At the r²SCAN with spin–orbit coupling level, holes in Na2CuAs (space group Cmcm) (remark: The undoped crystal's own electrons and holes change the coefficient by 10 μV/K or more up to 10¹⁹ per cm³ at 900 K, and the second set's often at heavier doping and lower temperature too. Those values hang on the gap, and on giving electrons and holes the same relaxation time. r2SCAN usually makes a gap too narrow. HSE06 gives these bands a gap of 1.27 eV) shows a thermoelectric power (TEP) at 900 K with doping of 1e+18 per cubic centimetre of 184 μV/K, a thermoelectric power (TEP) at 900 K with doping of 1e+19 per cubic centimetre of 505 μV/K, a thermoelectric power (TEP) at 900 K with doping of 1e+20 per cubic centimetre of 321 μV/K and a thermoelectric power (TEP) at 900 K with doping of 1e+21 per cubic centimetre of 135 μV/K.

According to r²SCAN with spin–orbit coupling, n-type carriers in Sr3Ta6Si4O26 (space group P-62m, no. 189) has a thermoelectric power (TEP) at 900 K with doping of 1e+18 per cubic centimetre of -717 μV/K, a thermoelectric power (TEP) at 900 K with doping of 1e+19 per cubic centimetre of -518 μV/K, a thermoelectric power (TEP) at 900 K with doping of 1e+20 per cubic centimetre of -320 μV/K and a thermoelectric power (TEP) at 900 K with doping of 1e+21 per cubic centimetre of -127 μV/K.

At the r²SCAN with spin–orbit coupling level, hole-type charge carriers in Cs2GeSe4 (space group C2/m, no. 12) shows a thermoelectric power (TEP) at 900 K with doping of 1e+18 per cubic centimetre of 668 μV/K, a thermoelectric power (TEP) at 900 K with doping of 1e+19 per cubic centimetre of 470 μV/K, a thermoelectric power (TEP) at 900 K with doping of 1e+20 per cubic centimetre of 272 μV/K and a thermoelectric power (TEP) at 900 K with doping of 1e+21 per cubic centimetre of 80 μV/K.

At the r²SCAN with spin–orbit coupling level, n-type carriers in AgAuF6 (space group R-3, no. 148) (remark: The undoped crystal's own electrons and holes change the coefficient by 10 μV/K or more up to 10¹⁸ per cm³ at 600 K and up to 10¹⁹ at 900 K, and the second set's often at heavier doping and lower temperature too. Those values, of which some even have their sign reversed, hang on the gap, and on giving electrons and holes the same relaxation time. r2SCAN usually makes a gap too narrow. HSE06 gives these bands a gap of 1.39 eV) shows a thermoelectric power (TEP) at 900 K with doping of 1e+18 per cubic centimetre of 42 μV/K, a thermoelectric power (TEP) at 900 K with doping of 1e+19 per cubic centimetre of -230 μV/K, a thermoelectric power (TEP) at 900 K with doping of 1e+20 per cubic centimetre of -392 μV/K and a thermoelectric power (TEP) at 900 K with doping of 1e+21 per cubic centimetre of -205 μV/K.